Simulation summary

crystal & symmetry & theory & result \\
\hline
Ca8IrGa2 & C2/m & DFT-r2SCAN & unit-cell volume 645.3 Å³; number of formula units Z 2 \\
MgC₂ (magnesium dicarbide) & #15 & DFT-PBEsol & cell volume V 143.0 Å³; number of atoms in the cell 12 \\
As2 Ir2 K1 & #139 & DFT-r2SCAN & unit cell volume (10 atoms) 216.6 Å³; volume per atom 21.66 Å³ \\
S1 Si1 Te1 & #14 & r²SCAN+D3(BJ) & unit-cell volume 349.8 Å³; number of formula units Z 4 \\
Al1 Hf1 In1 Y1 & #99 & DFT-r2SCAN & unit-cell volume (4 atoms) 88.10 Å³ \\
Hg1 Pb1 Se1 Te1 & #25 & PBEsol+D3(BJ) & unit-cell volume (4 atoms) 144.9 Å³ \\
F6 Li1 Ru1 & #149 & DFT-PBEsol & unit cell volume 97.15 Å³; number of formula units Z 1 \\
Cd1 Hg1 O2 & #194 & rVV10 & volume of the conventional unit cell (8 atoms) 138.4 Å³; volume per atom 17.31 Å³ \\